{"formula": "inverse perovskite OSnSr₃", "xc": "r2SCAN+rVV10", "specific heat at 300 K [J/(g K)]": 0.304}